First-principles data

TeSe2 in P2 by r2SCAN+rVV10 -> conventional cell volume (Z = 2) 175.4 Å³
BiSn$_5$Na$_2$ in I4/mmm by WC -> unit cell volume 431.1 Å³, number of atoms in the cell 16
Co$_3$LaB$_4$O$_{12}$ in C2 by PBE+U -> cell volume V 414.0 Å³, number of formula units Z 2, volume per atom 10.35 Å³
PbH$_3$BrClF in Pnma by r2SCAN+rVV10 -> volume of the conventional unit cell (Z = 4) 574.1 Å³
Ir$_4$TiGe$_3$ in I4/mmm by HISS -> volume of the unit cell 227.8 Å³, number of atoms in the cell 16
GeSi5N8 in F-43m by GGA-PBEsol -> conventional cell volume (56 atoms) 477.8 Å³, volume per atom 8.533 Å³
Mg3YLu2Ir2Au in Amm2 by PET-MAD-S 1.6 (machine-learned potential) -> unit cell volume 364.2 Å³, number of formula units Z 2
InPt$_2$Mg in I4/mmm by r2SCAN+SOC -> cell volume V (8 atoms) 131.6 Å³, volume per atom 16.45 Å³
B3AlN3As in Pmm2 by r²SCAN -> unit-cell volume 81.16 Å³, number of formula units Z 1
AuAgIn in I4mm by r²SCAN -> volume of the conventional unit cell (Z = 2) 115.2 Å³
AlGaIn2N3Sb in Cm by GGA-PBEsol -> unit cell volume 287.7 Å³, number of atoms in the cell 16, volume per atom 17.98 Å³
Ga$_3$AlS$_6$ in P1 by r²SCAN -> volume of the unit cell (10 atoms) 219.7 Å³, volume per atom 21.97 Å³
CuMn$_2$Sr$_2$As$_2$O$_2$ in I$\bar{4}$m2 by r²SCAN -> cell volume V 306.4 Å³, number of formula units Z 2
CuRhRaH$_6$ in P2$_1$2$_1$2$_1$ by r²SCAN -> volume of the unit cell (Z = 4) 402.5 Å³
MnNb$_{15}$ in Cmmm by r²SCAN -> unit cell volume (32 atoms) 559.7 Å³, volume per atom 17.49 Å³
NbV$_2$TiSe$_8$ in Cmm2 by GGA-PBEsol -> cell volume V 507.6 Å³, number of atoms in the cell 24